DFT-r2SCAN run on β-yttrium trifluoride finished: conventional cell volume (Z = 4) = 191.8 Å³
DFT-HSE06 run on silicon carbide (Pbca, No. 61) finished: cell volume V = 499.7 Å³, number of atoms in the cell = 48
DFT-HSE06 run on Ta2VO6 (C2/m) finished: volume of the unit cell = 226.5 Å³, number of atoms in the cell = 18
DFT (LDA) run on Sc6As2PS3 (C2/m) finished: unit cell volume (Z = 2) = 425.5 Å³
DFT-r2SCAN run on CoNiSi (Pnma) finished: unit cell volume = 127.7 Å³, number of formula units Z = 4
RPBE run on sodium indate (R-3m, No. 166) finished: volume of the unit cell (hexagonal axes) = 160.9 Å³, number of atoms in the cell = 12
DFT (LDA) run on Ti3Rh (Pm-3m, No. 221) finished: cell volume = 60.03 Å³, number of formula units Z = 1, volume per atom = 15.01 Å³
DFT-r2SCAN run on InCdSb (P63mc, No. 186) finished: cell volume = 167.1 Å³, number of atoms in the cell = 6, volume per atom = 27.85 Å³
DFT (LDA) run on Ag3AuS2 (R32, No. 155) finished: unit cell volume (hexagonal axes, 18 atoms) = 392.8 Å³
PET-MAD-S 1.6 (machine-learned potential) run on HfTiN (Cmmm) finished: conventional cell volume (12 atoms) = 165.6 Å³, volume per atom = 13.80 Å³
PET-OMat-S (machine-learned potential) run on Ti2RhN (R-3m, No. 166) finished: volume of the unit cell (hexagonal axes, 12 atoms) = 149.9 Å³
r2SCAN+D3(BJ) run on InSnSe3 (P-31m, No. 162) finished: unit-cell volume (Z = 2) = 278.1 Å³
DFT-r2SCAN run on GeSi9 (R3m) finished: cell volume (hexagonal axes) = 610.4 Å³, number of formula units Z = 3
rev-vdW-DF2 run on ErHCl (R-3m, No. 166) finished: unit-cell volume (hexagonal axes, 18 atoms) = 317.3 Å³
DFT-PBEsol run on Mo3RhPt2 (Pmma) finished: volume of the conventional unit cell (12 atoms) = 175.8 Å³
DFT-PBEsol run on HfSc2Cu3Al6 (C2/m, No. 12) finished: conventional cell volume (24 atoms) = 378.8 Å³, volume per atom = 15.78 Å³